First-principles data

According to r2SCAN, CsHg4Sb3 (space group P4/mmm, #123) has a G of 14 GPa and a Young's modulus of elasticity of 37 GPa.

According to r2SCAN, La2Au2Cd (space group P4/mbm, #127) has a G of 22 GPa and a Young's modulus of elasticity of 60 GPa.